Ba2CuO3 in #71 was studied in r2SCAN, where its second-order elastic constant C44 equals 44.6 GPa, its second-order elastic constant C55 equals 29.5 GPa and its second-order elastic constant C66 equals 45.5 GPa.
Nd3GaO6 in #36 was studied in r2SCAN, where its second-order elastic constant C44 equals 53.7 GPa, its second-order elastic constant C55 equals 45.5 GPa and its second-order elastic constant C66 equals 44.0 GPa.
Within r²SCAN+U, Ca3Co2O7 in #9 is found to have a second-order elastic constant C11 of 243 GPa, a second-order elastic constant C12 of 134 GPa, a second-order elastic constant C13 of 103 GPa, a second-order elastic constant C22 of 189 GPa, a second-order elastic constant C23 of 90.5 GPa and a second-order elastic constant C33 of 166 GPa.
kukharenkoite-(La) (Ba2La(CO3)3F) was studied in r2SCAN, where its second-order elastic constant C46 equals -7.7 GPa.
FeRuO4 in #14 was studied in r²SCAN+U, where its second-order elastic constant C46 equals -41.9 GPa.
Within r2SCAN, DyIrSi in #62 is found to have a second-order elastic constant C44 of 110 GPa, a second-order elastic constant C55 of 87.5 GPa and a second-order elastic constant C66 of 92.9 GPa.
Na2Cu(C5O5)2·6H2O in #2 was studied in r²SCAN+rVV10, where its second-order elastic constant C11 equals 30.5 GPa, its second-order elastic constant C12 equals 17.2 GPa, its second-order elastic constant C13 equals 14.8 GPa, its second-order elastic constant C22 equals 124 GPa, its second-order elastic constant C23 equals 31.1 GPa and its second-order elastic constant C33 equals 51.6 GPa.
SrPdGeSi2 in #107 was studied in r2SCAN, where its second-order elastic constant C11 equals 129 GPa, its second-order elastic constant C12 equals 66.0 GPa, its second-order elastic constant C13 equals 62.3 GPa, its second-order elastic constant C33 equals 141 GPa, its second-order elastic constant C44 equals 51.5 GPa and its second-order elastic constant C66 equals 39.6 GPa.
Ca3Ni2Ge4 in #12 was studied in r2SCAN, where its second-order elastic constant C44 equals 41.7 GPa, its second-order elastic constant C55 equals 34.3 GPa, its second-order elastic constant C66 equals 50.5 GPa, its second-order elastic constant C15 equals 8.8 GPa, its second-order elastic constant C25 equals -2.1 GPa and its second-order elastic constant C35 equals -1.3 GPa.
cubic antiperovskite manganese copper nitride was studied in r2SCAN, where its second-order elastic constant C11 equals 283 GPa, its second-order elastic constant C12 equals 56.2 GPa and its second-order elastic constant C44 equals 89.8 GPa.
Within r²SCAN+rVV10, CdBi2 in #58 (remark: elastically unstable) is found to have a second-order elastic constant C44 of 7.7 GPa, a second-order elastic constant C55 of -5.5 GPa and a second-order elastic constant C66 of 19.3 GPa.
Y2RhZn in #11 was studied in r2SCAN, where its second-order elastic constant C11 equals 104 GPa, its second-order elastic constant C12 equals 73.7 GPa, its second-order elastic constant C13 equals 55.0 GPa, its second-order elastic constant C22 equals 106 GPa, its second-order elastic constant C23 equals 74.7 GPa and its second-order elastic constant C33 equals 97.6 GPa.
Within r2SCAN, MnCo in Pm-3m is found to have a second-order elastic constant C11 of 321 GPa, a second-order elastic constant C12 of 147 GPa and a second-order elastic constant C44 of 141 GPa.
Within r2SCAN, MnNiAs6 in #12 is found to have a second-order elastic constant C46 of 0.6 GPa.
Within r2SCAN, CaYAgZn in #99 is found to have a second-order elastic constant C11 of 77.7 GPa, a second-order elastic constant C12 of 37.0 GPa, a second-order elastic constant C13 of 33.7 GPa, a second-order elastic constant C33 of 82.7 GPa, a second-order elastic constant C44 of 29.5 GPa and a second-order elastic constant C66 of 30.7 GPa.
LiSi2N3 in #36 was studied in r2SCAN, where its second-order elastic constant C11 equals 365 GPa, its second-order elastic constant C12 equals 81.2 GPa, its second-order elastic constant C13 equals 70.3 GPa, its second-order elastic constant C22 equals 326 GPa, its second-order elastic constant C23 equals 66.7 GPa and its second-order elastic constant C33 equals 397 GPa.
Within r2SCAN, YWN3 in #40 is found to have a second-order elastic constant C44 of 35.5 GPa, a second-order elastic constant C55 of 93.1 GPa and a second-order elastic constant C66 of 85.7 GPa.
C18H42O2OsP2 in #2 was studied in r²SCAN+rVV10, where its second-order elastic constant C45 equals -0.8 GPa, its second-order elastic constant C46 equals -0.5 GPa and its second-order elastic constant C56 equals -0.1 GPa.
Within r²SCAN+rVV10, C8H17BrN2 in #4 is found to have a second-order elastic constant C46 of -0.9 GPa.
Within r2SCAN, praseodymium diarsenide in #14 is found to have a second-order elastic constant C44 of 45.4 GPa, a second-order elastic constant C55 of 50.9 GPa, a second-order elastic constant C66 of 49.9 GPa, a second-order elastic constant C15 of -3.4 GPa, a second-order elastic constant C25 of -6.8 GPa and a second-order elastic constant C35 of 8.2 GPa.
Within r2SCAN, HfTa3Nb in #63 is found to have a second-order elastic constant C11 of 247 GPa, a second-order elastic constant C12 of 142 GPa, a second-order elastic constant C13 of 128 GPa, a second-order elastic constant C22 of 213 GPa, a second-order elastic constant C23 of 148 GPa and a second-order elastic constant C33 of 243 GPa.
Heusler Pd2HfIn was studied in r2SCAN, where its second-order elastic constant C11 equals 181 GPa, its second-order elastic constant C12 equals 149 GPa and its second-order elastic constant C44 equals 68.6 GPa.
Cu3Au-type La3In was studied in r2SCAN, where its second-order elastic constant C11 equals 61.3 GPa, its second-order elastic constant C12 equals 23.9 GPa and its second-order elastic constant C44 equals 26.9 GPa.
Within r2SCAN, Sc6As5Te in #12 is found to have a second-order elastic constant C11 of 163 GPa, a second-order elastic constant C12 of 44.1 GPa, a second-order elastic constant C13 of 55.4 GPa, a second-order elastic constant C22 of 164 GPa, a second-order elastic constant C23 of 55.4 GPa and a second-order elastic constant C33 of 153 GPa.